First-principles data

1. Ba2 O5 Sc2 [Ima2]: r2SCAN meta-GGA ΔE(VB1–VB2) 0.02 eV
2. Nd2Sn2O7 [Fd-3m]: r2SCAN meta-GGA ΔE(VB1–VB2) 0.00 eV
3. Cs2 Dy1 S4 Tb1 [P-3m1]: r2SCAN+rVV10 ΔE(VB1–VB2) 0.00 eV
4. Na1 Pa1 S6 Sc2 [R3]: r2SCAN meta-GGA ΔE(VB1–VB2) 0.00 eV
5. K3Pr2AcO6 [C2/m]: r2SCAN meta-GGA ΔE(VB1–VB2) 0.03 eV
6. Ac2 Br2 Ge1 [P-3m1]: r2SCAN+rVV10 ΔE(VB1–VB2) 0.00 eV
7. Mo1 Rb1 S4 Tl1 [Cmcm]: r2SCAN+rVV10 ΔE(VB1–VB2) 0.50 eV
8. orthorhombic neodymium gallate: r2SCAN meta-GGA ΔE(VB1–VB2) 0.00 eV
9. C2H8CdCl3N [P2_1/c]: r2SCAN+rVV10 ΔE(VB1–VB2) 0.00 eV
10. Ca2 Cs3 H7 [I4/mmm]: r2SCAN meta-GGA ΔE(VB1–VB2) 0.01 eV
11. CsRbKSb [P-3m1]: r2SCAN+rVV10 ΔE(VB1–VB2) 0.00 eV
12. Lu1 O4 Y1 [Cm]: r2SCAN meta-GGA ΔE(VB1–VB2) 0.03 eV
13. Br4 Cs1 Na2 Rb1 [P2/m]: r2SCAN+rVV10 ΔE(VB1–VB2) 0.00 eV
14. Ag3 S2 Se2 Ta1 [Cmm2]: r2SCAN+rVV10 ΔE(VB1–VB2) 0.00 eV
15. Fr2 I2 K2 O1 [I4/mmm]: r2SCAN+rVV10 ΔE(VB1–VB2) 0.00 eV
16. Ho1 K3 La2 Te6 [C2/m]: r2SCAN+rVV10 ΔE(VB1–VB2) 0.00 eV